With r²SCAN, we obtain for CaSbF5 (space group C2/c) an electron effective mass m* of 1.60 mₑ. With r²SCAN, we obtain for BiLa6SbO6 (space group Cm) an electron effective mass m* of 0.86 mₑ. Calculations on ZnSr2AsP (space group P2_1/m) with r2SCAN+rVV10 yield an electron effective mass m* of 0.66 mₑ. With r²SCAN, we obtain for K3Cm(AsO4)2 (space group P2_1/m) an electron effective mass m* of 0.50 mₑ. With r2SCAN+rVV10, we obtain for Rb6I5Br (space group C2/m) an electron effective mass m* of 0.35 mₑ. With HISS, we obtain for SnPb2Mg2S5 (space group R3m) an electron effective mass m* of 0.33 mₑ. With r2SCAN+D3(BJ), we obtain for Ba2GaTaO6 (space group Fm-3m) (remark: doubtful) an electron effective mass m* of 1.22 mₑ. With DFT-LDA, we obtain for PoBiBr (space group P3m1) an electron effective mass m* of 0.11 mₑ. With DFT-LDA, we obtain for Pb7S2Se2Te3 (space group R-3m) (remark: doubtful) an electron effective mass m* of 0.13 mₑ. With HSE06+SOC, we obtain for CuCaSb (space group P6_3/mmc) an electron effective mass m* of 0.45 mₑ. Calculations on CsZn2BO3Cl2 (space group R32) with r²SCAN yield an electron effective mass m* of 0.50 mₑ. With mBEEF, we obtain for CdPbF4 (space group P4/mmm) (at 20 GPa) an electron effective mass m* of 0.46 mₑ. Calculations on Cs2HgC2O6 (space group C2/m) with r²SCAN yield an electron effective mass m* of 0.82 mₑ. With TASK, we obtain for GaInCdTe4 (space group I-4) an electron effective mass m* of 0.44 mₑ. With r2SCAN+rVV10, we obtain for C13H11Cl2N3O3 (space group P2_1) an electron effective mass m* of 8.10 mₑ. Calculations on WCa2BaN4 (space group Pbca) with r²SCAN yield an electron effective mass m* of 1.90 mₑ. Calculations on Al3Rh2IrRu3Ti3 (space group Imm2) with HSE yield an electron effective mass m* of 0.41 mₑ. Calculations on C8H14F2O5 (space group P-1) with r2SCAN+rVV10 yield an electron effective mass m* of 4.00 mₑ. Calculations on SbAsSe3 (space group C2/m) with r2SCAN+D3(BJ) yield an electron effective mass m* of 0.18 mₑ. With r²SCAN, we obtain for Ba2As3O6Br (space group P2_1/m) an electron effective mass m* of 1.70 mₑ. With r2SCAN+U+rVV10, we obtain for Co2CdBr6 (space group C2/m) an electron effective mass m* of 7.30 mₑ. With r2SCAN+rVV10, we obtain for GdPbLiSe3 (space group C2/m) an electron effective mass m* of 0.41 mₑ. Calculations on CH3BCl5NSi (space group P2_1/m) with PBEsol+D3(BJ) yield an electron effective mass m* of 2.90 mₑ. With GGA-PBEsol, we obtain for Sn2Ti2O7 (space group C2/m) an electron effective mass m* of 0.18 mₑ.